First-principles data

YHfAu<sub>6</sub> (space group Pmm2, No. 25)
functional: r2SCAN
width of hyperbolic range: 0.00 eV
mean interband ε2 from 800 to 2500 nm: 39

Sr<sub>2</sub>CaPd (space group Cmcm, No. 63)
functional: r2SCAN
width of hyperbolic range: 0.00 eV
mean interband ε2 from 800 to 2500 nm: 35